cubic ordered TlCd0.5Zn0.5F3 (space group Fm-3m, #225); HSE06; unit-cell volume (40 atoms) 634.4 Å³; volume per atom 15.86 Å³
orthorhombic Sc5Ga3N8 (space group Immm, #71); r2SCAN; unit-cell volume 343.7 Å³; number of formula units Z 2; volume per atom 10.74 Å³
rhombohedral Cd2RuZn3 (space group R-3m, #166); PET-OMAD-S (machine-learned potential); unit-cell volume (hexagonal axes) 283.5 Å³; number of atoms in the cell 18
tetragonal CdSnAs2 (space group P-4m2, #115); PET-OMAD-S (machine-learned potential); unit-cell volume 112.0 Å³; number of formula units Z 1; volume per atom 27.99 Å³
cubic Ba2CrPuO6 (space group Fm-3m, #225); r2SCAN+U; unit-cell volume 570.0 Å³; number of formula units Z 4; volume per atom 14.25 Å³
hexagonal Pd5AgSn3 (space group P63/mcm, #193); r2SCAN; unit-cell volume (Z = 2) 307.8 Å³; volume per atom 17.10 Å³
hexagonal SrPdP (space group P-6m2, #187); r2SCAN; unit-cell volume 66.15 Å³; number of formula units Z 1
monoclinic MgCd2STe2 (space group Cm, #8); r2SCAN; unit-cell volume 371.7 Å³; number of formula units Z 2
trigonal Sc2InN3 (space group P-3m1, #164); r2SCAN; unit-cell volume 70.76 Å³; number of atoms in the cell 6
orthorhombic ordered Mg0.25Zn0.75O (space group Amm2, #38); PBEsol; unit-cell volume (16 atoms) 198.3 Å³
tetragonal ordered YSc0.5In0.5N2 (space group P4mm, #99); PBEsol; unit-cell volume 105.4 Å³; number of atoms in the cell 8
orthorhombic CeNiAlGa3 (space group Cmcm, #63); MACE-MPA-0 (machine-learned potential); unit-cell volume (24 atoms) 421.9 Å³
tetragonal CdHg2ZnTe4 (space group I-4, #82); vdW-DF-C09; unit-cell volume 517.2 Å³; number of formula units Z 2; volume per atom 32.32 Å³
Th2Ag (space group I4/mcm); r2SCAN; unit-cell volume (12 atoms) 336.5 Å³; volume per atom 28.04 Å³
cubic Rb (space group Im-3m, #229); LDA; unit-cell volume (2 atoms) 135.2 Å³
orthorhombic Ni5Al3 (space group Cmmm, #65); CHGNet 0.3.0 (machine-learned potential) (remark: doubtful: it relaxed to a cell whose proportions differ from the given one's by over 8%); unit-cell volume 186.4 Å³; number of formula units Z 2
rutile NbO2; mBEEF; unit-cell volume 70.06 Å³; number of formula units Z 2
In2PAs (space group Cm); GFN1-xTB (tight binding); unit-cell volume 654.1 Å³; number of formula units Z 6; volume per atom 27.25 Å³
tetragonal Ti2WNi (space group P4/mmm, #123); SevenNet-l3i5 (machine-learned potential); unit-cell volume (Z = 1) 59.23 Å³
CdFeCr4S8 (space group F-43m); MACE-MPA-0 (machine-learned potential) (remark: not the ground state); unit-cell volume 1046 Å³; number of atoms in the cell 56
monoclinic GaCuO2 (space group C2/m, #12); MACE-MPA-0+D3(BJ) (machine-learned potential); unit-cell volume (Z = 2) 89.42 Å³
orthorhombic GeSi5 (space group Imm2, #44); PET-OMAD-S (machine-learned potential); unit-cell volume 244.9 Å³; number of formula units Z 2
trigonal AgCuCl2 (space group P3m1, #156); LDA; unit-cell volume 80.93 Å³; number of formula units Z 1
cubic ordered Ta0.5Nb0.5Cr2 (space group F-43m, #216); SevenNet-l3i5 (machine-learned potential); unit-cell volume 335.6 Å³; number of atoms in the cell 24; volume per atom 13.98 Å³
Ca2ZrTiO6 (space group Pmm2); PBEsol; unit-cell volume 131.3 Å³; number of atoms in the cell 10
tetragonal Sb2OSe2 (space group P4/nmm, #129); vdW-DF-cx; unit-cell volume (Z = 2) 219.4 Å³
monoclinic K2BaCd2S4 (space group C2/m, #12); r2SCAN; unit-cell volume (18 atoms) 544.4 Å³
Ba4Ru2WO12 (space group R3m); r2SCAN; unit-cell volume (hexagonal axes) 788.3 Å³; number of atoms in the cell 57
orthorhombic TiRuC (space group Pmn21, #31); r2SCAN+SOC; unit-cell volume 71.25 Å³; number of formula units Z 2
monoclinic NaSb (space group P21/c, #14); vdW-DF-cx; unit-cell volume 474.6 Å³; number of atoms in the cell 16; volume per atom 29.66 Å³
orthorhombic CoRuAs2 (space group Pmn21, #31); r2SCAN; unit-cell volume (8 atoms) 115.0 Å³; volume per atom 14.37 Å³
orthorhombic Nb2MoSiTe6 (space group Pnma, #62); optB86b-vdW; unit-cell volume (Z = 4) 1021 Å³; volume per atom 25.53 Å³